Calculated properties

With AM05, we obtain for the Cs-Sn-Bi compound CsSn₄Bi₃ (space group P4/mmm) a cell volume V of 297.8 Å³ and a number of formula units Z of 1.
With DFT (r2SCAN), we obtain for TlAgBeF4 (space group P21/m) a cell volume V (14 atoms) of 200.9 Å³ and a volume per atom of 14.35 Å³.
Calculations on GeSi₂C₃ (space group P3m1) with DFT (PBE) yield a cell volume V (6 atoms) of 66.79 Å³.
Calculations on the titanium chloride TiCl₄ (space group P2₁/c) with r2SCANh yield a cell volume V of 640.4 Å³ and a number of formula units Z of 4.
With DFT (r2SCAN), we obtain for B₅N₂P₂Sb (space group R3m) a cell volume V (hexagonal axes) of 317.2 Å³ and a number of atoms in the cell of 30.
With DFT (r2SCAN), we obtain for the cesium aluminum hydride CsAlH₂ (space group Cmcm) a cell volume V (16 atoms) of 382.1 Å³.
With r2SCAN+rVV10, we obtain for C₈H₁₁NO₂S (space group P1̄) a cell volume V (Z = 2) of 414.0 Å³.
Calculations on K3NCl6 (space group P3) with DFT (r2SCAN) yield a cell volume V of 768.4 Å³, a number of atoms in the cell of 20 and a volume per atom of 38.42 Å³.
With DFT (PBEsol), we obtain for the nickel aluminum boride Ni₈Al₃B (space group P422) a cell volume V of 132.9 Å³ and a number of formula units Z of 1.
With DFT (LDA), we obtain for Cs₂KNaOI₂ (space group Immm) a cell volume V (14 atoms) of 483.0 Å³ and a volume per atom of 34.50 Å³.
With DFT (r2SCAN), we obtain for Dy₂OS₂ (space group P2₁/c) a cell volume V of 383.8 Å³ and a number of atoms in the cell of 20.
Calculations on BaC2 (space group C2/c) with DFT (r2SCAN) yield a cell volume V of 280.7 Å³ and a number of formula units Z of 4.
With DFT (r2SCAN), we obtain for the tungsten aluminum carbide W₃Al₂C (space group P4₁32) a cell volume V (24 atoms) of 321.8 Å³.
With DFT (r2SCAN), we obtain for U2BeSi4B3 (space group Pmm2) a cell volume V of 130.8 Å³ and a number of atoms in the cell of 10.
With DFT (r2SCAN), we obtain for pyrite-type ZnSe₂ (space group Pa3̄) a cell volume V of 250.9 Å³ and a number of formula units Z of 4.
With DFT (LDA), we obtain for ordered W₀.₂₅Mo₀.₇₅ (space group P4/nmm) a cell volume V of 121.8 Å³, a number of atoms in the cell of 8 and a volume per atom of 15.23 Å³.
With DFT (r2SCAN), we obtain for the Mg-Hf-Re compound MgHf₃Re₂ (space group P4/mmm) a cell volume V of 114.7 Å³, a number of formula units Z of 1 and a volume per atom of 19.11 Å³.
With DFT (r2SCAN), we obtain for the potassium magnesium silicide K₆MgSi₈ (space group Pnnm) a cell volume V (Z = 2) of 941.4 Å³.
With EAM (force field), we obtain for the Au-Ag compound AuAg₃ (space group R3̄m) a cell volume V (hexagonal axes, 12 atoms) of 203.2 Å³ and a volume per atom of 16.93 Å³.
With PBE+U, we obtain for Li2Mn3BiO8 (space group R-3m) a cell volume V (hexagonal axes) of 505.3 Å³, a number of formula units Z of 3 and a volume per atom of 12.03 Å³.
With r2SCAN+rVV10, we obtain for the barium strontium aluminum phosphide Ba₂SrAl₂P₄ (space group C2/m) a cell volume V of 467.6 Å³, a number of atoms in the cell of 18 and a volume per atom of 25.98 Å³.
With DFT (r2SCAN), we obtain for NaTiNSe (space group Pmmn) a cell volume V of 130.1 Å³, a number of atoms in the cell of 8 and a volume per atom of 16.26 Å³.
With DFT (LDA), we obtain for Sc3GeSe2 (space group Immm) a cell volume V of 232.0 Å³ and a number of atoms in the cell of 12.
Calculations on the lanthanum silver titanium oxide LaAgTiO₄ (space group P4/nmm) with hybrid DFT (HSE06) yield a cell volume V of 186.8 Å³ and a number of formula units Z of 2.
With PBE+U, we obtain for SrCrGe₂O₇ (space group Cmcm) a cell volume V (44 atoms) of 634.5 Å³.
Calculations on the Zr-Pt-Ni-Zn compound ZrPtNiZn (space group Imm2) with r2SCAN+rVV10 yield a cell volume V of 121.3 Å³, a number of formula units Z of 2 and a volume per atom of 15.16 Å³.
Calculations on KNaSb₂S₄ (space group C2) with r2SCAN+rVV10 yield a cell volume V of 421.1 Å³ and a number of atoms in the cell of 16.
Calculations on Heusler Co2MnGa (space group Fm-3m) with r2SCAN+rVV10 yield a cell volume V of 181.3 Å³, a number of atoms in the cell of 16 and a volume per atom of 11.33 Å³.
With PET-OMat-S (machine-learned potential), we obtain for MoCrSe6 (space group Fm-3m) a cell volume V of 921.7 Å³ and a number of atoms in the cell of 32.
With TM, we obtain for the silver mercury titanium sulfide Ag₂Hg₂TiS₄ (space group I4̄2m) a cell volume V (Z = 2) of 392.5 Å³ and a volume per atom of 21.81 Å³.
With PET-OMat-S (machine-learned potential), we obtain for the lead tin mercury sulfide Pb₂Sn₂HgS₅ (space group Cm) a cell volume V of 530.0 Å³ and a number of atoms in the cell of 20.
With DFT (PBEsol), we obtain for MgSn2ZnTe4 (space group Pmm2) a cell volume V of 276.4 Å³, a number of formula units Z of 1 and a volume per atom of 34.55 Å³.